First-principles data

Formula; Symmetry; System; Method; Remark; Result; experimental value
cubic NiTi3; Pm-3n, cubic; -; r²SCAN; -; "nearest neighbours (Ti–Ti) 2.46 Å; nearest neighbours (Ti–Ni) 2.75 Å"; -
tetragonal EuCaRb2P2; P-4m2, tetragonal; -; HSE06; -; calculated least direct gap 1.57 eV; -
film of Lu (0001) on SiC (110) (F-43m); -; -; r²SCAN+rVV10; this method failed a lab check: work of separation; work of separation 4.07 J/m²; -
orthorhombic GaIr3La3; Cmcm, orthorhombic; -; r²SCAN; -; "reflectance (450 nm) 49 %; reflectance (550 nm) 49 %; reflectance (633 nm) 51 %; reflectance (650 nm) 52 %"; -
monoclinic OsSbSe; P2_1/c, monoclinic; O at the Se position (OSe); r²SCAN with HSE06 band edges; further charges may be stable; emission width at 300 K (hole capture at charge -2) 0.31 eV; -
triclinic copper(II) phosphate; P-1, triclinic; -; r²SCAN; without LO-TO splitting; highest zone-center phonon frequency 1097 cm⁻¹; -
hexagonal AlInO3; P6_3/mmc, hexagonal; at 3 GPa; PBEsol; -; lowest optical phonon at the zone centre (negative if imaginary) 92.75 cm⁻¹; -
orthorhombic Al4CuPtY2; Amm2, orthorhombic; -; r²SCAN; -; "states at the Fermi level per eV per atom of its element (Y 4d) 0.43; states at the Fermi level per eV per atom of its element (Pt 5d) 0.095; states at the Fermi level per eV per atom of its element (Cu 3d) 0.056; states at the Fermi level per eV per atom of its element (Al 3p) 0.16"; -
LiYCu4; F-43m; -; HSE06; -; lowest optical phonon at the zone centre (negative if imaginary) 116.0 cm⁻¹; -
tetragonal Ac2ZnO4; I4/mmm, tetragonal; +1% biaxial strain in the (001) plane, other dimensions held; PBEsol; -; "hole mass (harmonic mean over directions) 0.690 m_e; energy relative to the unstrained cell 2.676 meV/atom; mean in-plane stress, positive in tension 3.146 GPa"; -
hexagonal Sm3LiSiS7; P6_3, hexagonal; -; HSE06; -; density 4.75 g/cm³; density = 4.8 g/cm³ (hexagonal, calculated from lattice parameters)
rhombohedral GaNiSr2; R3m, rhombohedral; -; r²SCAN+rVV10; -; volume 31.4 Å³ per atom; -